DFT results

r2SCAN+rVV10 and r2SCAN predicts that monoclinic GeBr2F10 [No. 14] has an electron Fröhlich coupling constant of 5.96 and a mean LO phonon frequency ω_LO of 48 meV. r2SCAN predicts that cubic ordered GaSb0.125As0.875 [No. 216] has an electron Fröhlich coupling constant of 0.045, a polaronic binding energy of a conduction electron of 1.5 meV, an electron polaron mass of 0.044 m₀, a Frohlich coupling strength for holes of 0.124, a polaronic binding energy of a hole of 4.3 meV and a polaron-renormalized hole effective mass of 0.38 m₀. r2SCAN gives monoclinic Y2MgPdO6 [No. 14] an electron Fröhlich coupling constant of 3.59, a polaronic binding energy of a conduction electron of 224 meV, an electron polaron mass of 7.2 m₀ and a mean LO phonon frequency ω_LO of 60 meV. r2SCAN predicts that monoclinic NaGaCr2O8 [No. 12] has an electron Fröhlich coupling constant of 4.03, a polaronic binding energy of a conduction electron of 246 meV, an electron polaron mass of 6.9 m₀ and a mean LO phonon frequency ω_LO of 58 meV. r2SCAN gives rhombohedral NaInSe2 [No. 166] an electron Fröhlich coupling constant of 1.29, a polaronic binding energy of a conduction electron of 34 meV, an electron polaron mass of 0.46 m₀, a Frohlich coupling strength for holes of 2.02, a polaronic binding energy of a hole of 54 meV and a polaron-renormalized hole effective mass of 1.2 m₀. r2SCAN gives enargite-type Cu3PSe4 an electron Fröhlich coupling constant of 0.052, a polaronic binding energy of a conduction electron of 1.3 meV, an electron polaron mass of 0.087 m₀, a Frohlich coupling strength for holes of 0.118, a polaronic binding energy of a hole of 3.1 meV and a mean LO phonon frequency ω_LO of 25 meV.